At the DFT (r2SCAN) level, AgCuCdSiSe4 [No. 82] (in the AgCuCdGeSe4 lattice) shows an average nearest-neighbor distance ⟨d_NN⟩ of 2.424 Å and an average Si-site bond length (4 nearest neighbors) of 2.316 Å.
According to DFT (PBEsol), the Fe2Pd6Cu(001) surface [No. 69] (d_slab = 11.6 Å) has an average nearest-neighbor distance ⟨d_NN⟩ of 2.550 Å, a film thickness (nucleus to nucleus) of 9.742 Å and a minimum atomic pair distance r_min of 2.506 Å.
At the DFT (r2SCAN) level, the HfZrMo(100) surface [No. 107] (d_slab = 8.4 Å) shows an average nearest-neighbor distance ⟨d_NN⟩ of 2.743 Å, a film thickness (nucleus to nucleus) of 6.622 Å and a minimum atomic pair distance r_min of 2.657 Å.
According to DFT (PBEsol), Pb3ZnSeTe3 [No. 8] (in the Cd3ZnSeTe3 lattice) has an average nearest-neighbor distance ⟨d_NN⟩ of 2.742 Å and an average Pb-site bond length (4 nearest neighbors) of 3.044 Å.